formula	space group	functional	r2SCAN band gap without spin-orbit coupling [eV]
monoclinic potassium lithium cerium sulfide K₃LiCe₂S₆	C2/m, no. 12	DFT-r2SCAN	1.54